1. TiIr2Ga in Fm-3m: PET-OMat-S (machine-learned potential) unit cell volume 235.6 Å³, number of atoms in the cell 16
2. S in P3121: PET-OMat-S (machine-learned potential) unit cell volume (3 atoms) 103.4 Å³, volume per atom 34.46 Å³
3. Ca5PuTe6 in C2/m: r2SCAN+rVV10 unit cell volume 769.9 Å³, number of atoms in the cell 24, volume per atom 32.08 Å³
4. In3GaTe4 in P3m1: PBE+D3(BJ) unit cell volume 271.8 Å³, number of atoms in the cell 8
5. ZrSi5C6 in P-4m2: GFN1-xTB (tight binding) unit cell volume 145.5 Å³, number of formula units Z 1, volume per atom 12.12 Å³
6. PbSiSb2 in R3m: rev-vdW-DF2 unit cell volume (hexagonal axes, 12 atoms) 421.1 Å³
7. NbRu7 in Fm-3m: SOGGA unit cell volume (Z = 4) 438.1 Å³
8. Sc2PdCu in Fm-3m: hybrid DFT (HSE06) unit cell volume (16 atoms) 283.3 Å³
9. LaYCr2O6 in R3: DFT (PBE) unit cell volume (hexagonal axes) 348.0 Å³, number of formula units Z 3
10. α-W2C in P-3m1: optB88-vdW unit cell volume (Z = 1) 37.93 Å³, volume per atom 12.64 Å³
11. HfNAt in Pmmn: r2SCAN+D3(BJ) unit cell volume 148.1 Å³, number of formula units Z 2, volume per atom 24.69 Å³
12. Mo6Al7 in R-3m: DFT (PBEsol) unit cell volume (hexagonal axes) 571.3 Å³, number of formula units Z 3
13. HfTi2NiSi4 in Pm: PET-OMat-S (machine-learned potential) unit cell volume 122.9 Å³, number of formula units Z 1
14. TiPdGe in F-43m: PET-OMat-S (machine-learned potential) unit cell volume (12 atoms) 211.6 Å³, volume per atom 17.63 Å³
15. ScPt5Sb in P4/mmm: PET-MAD-S 1.6 (machine-learned potential) unit cell volume (Z = 1) 122.0 Å³, volume per atom 17.43 Å³
16. alpha-TeO2: PBE+D3(BJ) unit cell volume (12 atoms) 177.8 Å³, volume per atom 14.81 Å³